| Crystal | Symmetry | Functional | Cv(50 K) [J/(mol K)] | Cv(100 K) [J/(mol K)] | Cv(200 K) [J/(mol K)] | Cv(298 K) [J/(mol K)] | Cv(600 K) [J/(mol K)] | Cv(1000 K) [J/(mol K)] |
|---|---|---|---|---|---|---|---|---|
| GaAl₂N₃ | Cm | r2SCAN | 4.8 | 24.0 | 64.2 | 94.2 | 131.4 | 142.8 |
| TlYTe₂ | R3̄m | r2SCAN+rVV10 | 60.0 | 85.2 | 95.6 | 98.0 | 99.2 | 99.6 |
| Cs₂VF₆ | Cmcm | r2SCAN+U | 76.5 | 125.1 | 172.8 | 194.4 | 216.0 | 221.4 |
| SrGaF₅ | C2/c | r2SCAN | 35.7 | 79.1 | 128.1 | 149.1 | 167.3 | 171.5 |
| NdFe3(BO3)4 | R32 | r2SCAN+U | 38 | 118 | 242 | 316 | 424 | 468 |
| YMoN₃ | P2₁/m | r2SCAN | 13.0 | 37.5 | 72.0 | 91.5 | 113.5 | 120.5 |
| FrAuSiS₃ | C2/m | r2SCAN+rVV10 | 57.6 | 85.8 | 117.0 | 131.4 | 144.6 | 147.6 |
| La₆SbO₁₂ | R3̄ | r2SCAN | 84 | 203 | 346 | 405 | 454 | 467 |
| Ag₂InGaTe₄ | I4̄2m | r2SCAN+rVV10 | 100.8 | 158.4 | 187.2 | 193.6 | 198.4 | 199.2 |
| Gd₃NbO₇ | P1̄ | r2SCAN | 43 | 102 | 182 | 221 | 258 | 268 |
| CdAl₄Sb₄S | R3m | r2SCAN+rVV10 | 79 | 141 | 205 | 227 | 243 | 247 |
| Na₃La₉O₃(BO₃)₈ | P6̄2m | r2SCAN | 150 | 409 | 682 | 822 | 1029 | 1109 |